{"compound": "Ga5AlAs4N2", "space_group": "P3m1, trigonal", "method": "PBEsol", "cell volume V [Å³]": 223.6, "number of formula units Z": 1, "volume per atom [Å³]": 18.63}
{"compound": "CuBC4N4", "space_group": "P-43m, cubic", "method": "r²SCAN", "cell volume V [Å³]": 156.2, "number of atoms in the cell": 10, "volume per atom [Å³]": 15.62}
{"compound": "Ba2SrTi3O9", "space_group": "Pm, monoclinic", "method": "r²SCAN", "cell volume V (Z = 1) [Å³]": 189.8}
{"compound": "ZrMnAu4", "space_group": "C2/m, monoclinic", "method": "PBEsol", "cell volume V (Z = 2) [Å³]": 207.3}
{"compound": "natrotantite (Na2Ta4O11)", "method": "revTPSS", "cell volume V (hexagonal axes, 102 atoms) [Å³]": 1238}
{"compound": "Cs4TlNbBr12", "space_group": "R-3m, rhombohedral", "method": "PBE", "cell volume V (hexagonal axes) [Å³]": 2198, "number of atoms in the cell": 54}
{"compound": "ZnInS2Cl", "space_group": "I-4, tetragonal", "method": "HSE06", "cell volume V (Z = 8) [Å³]": 1014}
{"compound": "NbCo4Al", "space_group": "F-43m, cubic", "method": "rMS-RPBEl", "cell volume V [Å³]": 285.7, "number of atoms in the cell": 24, "volume per atom [Å³]": 11.91}
{"compound": "MnFe", "space_group": "P-6m2", "method": "r²SCAN", "cell volume V (Z = 1) [Å³]": 20.22}
{"compound": "lonsdaleite Si", "method": "SCC-DFTB (tight binding)", "cell volume V (4 atoms) [Å³]": 81.47}
{"compound": "NbFe4Pt5", "space_group": "P4/mmm", "method": "r²SCAN", "cell volume V (Z = 1) [Å³]": 143.8}
{"compound": "LaAl3O6", "space_group": "C2/c, monoclinic", "method": "r²SCAN+rVV10", "cell volume V (Z = 4) [Å³]": 451.6, "volume per atom [Å³]": 11.29}
{"compound": "AlSiCN", "space_group": "P3m1, trigonal", "method": "r²SCAN+rVV10", "cell volume V [Å³]": 41.40, "number of formula units Z": 1}
{"compound": "WMoSi4", "space_group": "P4/mmm, tetragonal", "method": "r²SCAN", "cell volume V [Å³]": 80.34, "number of formula units Z": 1}
{"compound": "1T-NiTe2", "space_group": "P-3m1", "method": "r²SCANh", "cell volume V (3 atoms) [Å³]": 69.51, "volume per atom [Å³]": 23.17}
{"compound": "Hf2Ge", "space_group": "I4/mcm", "method": "MS0", "cell volume V (12 atoms) [Å³]": 225.0, "volume per atom [Å³]": 18.75}
{"compound": "Mg2PCl", "space_group": "R-3m", "method": "r²SCAN+rVV10", "cell volume V (hexagonal axes) [Å³]": 240.0, "number of atoms in the cell": 12}
{"compound": "TlErZnS3", "space_group": "Cmcm, orthorhombic", "method": "r²SCAN", "cell volume V (24 atoms) [Å³]": 584.4, "volume per atom [Å³]": 24.35}
{"compound": "Ca2Ir2ZnGe3", "space_group": "Cm, monoclinic", "method": "r²SCAN", "cell volume V [Å³]": 302.7, "number of atoms in the cell": 16}
{"compound": "HfNb5Ti4Si6", "space_group": "Amm2, orthorhombic", "method": "SevenNet-l3i5 (machine-learned potential)", "cell volume V (32 atoms) [Å³]": 509.2}
{"compound": "ZrTe2S", "space_group": "P21/m, monoclinic", "method": "r²SCAN+D3(BJ)", "cell volume V [Å³]": 206.1, "number of formula units Z": 2}
{"compound": "CaLa2Pt3", "space_group": "P4/mmm, tetragonal", "method": "PET-OMat-S (machine-learned potential)", "cell volume V (Z = 1) [Å³]": 142.5}
{"compound": "Y3SbBi2", "space_group": "P-3m1, trigonal", "method": "MS-PBEl", "cell volume V [Å³]": 185.4, "number of atoms in the cell": 6, "volume per atom [Å³]": 30.91}
{"compound": "Hf3ZrN", "space_group": "Pm-3m", "method": "HSE06", "cell volume V [Å³]": 92.21, "number of formula units Z": 1, "volume per atom [Å³]": 18.44}
{"compound": "hcp Sc", "method": "AM05", "cell volume V (2 atoms) [Å³]": 47.66}
{"compound": "Mg2ZrAu", "space_group": "R-3, rhombohedral", "method": "r²SCAN", "cell volume V (hexagonal axes, Z = 18) [Å³]": 1481}
{"compound": "Sr3P2O", "space_group": "P4/mbm, tetragonal", "method": "r²SCAN+rVV10", "cell volume V [Å³]": 269.5, "number of atoms in the cell": 12, "volume per atom [Å³]": 22.46}
{"compound": "Sc3SnTe2", "space_group": "C2/m", "method": "r²SCAN+rVV10", "cell volume V (24 atoms) [Å³]": 607.9}
{"compound": "Zn8SeTe7", "space_group": "Pmm2, orthorhombic", "method": "PBEsol", "cell volume V [Å³]": 434.9, "number of formula units Z": 1}
{"compound": "Cs2KMoBr6", "space_group": "Fm-3m, cubic", "method": "HSEsol", "cell volume V [Å³]": 1434, "number of formula units Z": 4}
{"compound": "MoV2", "space_group": "Fd-3m", "method": "r²SCAN", "cell volume V [Å³]": 339.7, "number of atoms in the cell": 24, "volume per atom [Å³]": 14.15}
{"compound": "MnFeCo", "space_group": "I4mm", "method": "PET-OMat-S (machine-learned potential)", "cell volume V (Z = 2) [Å³]": 66.15}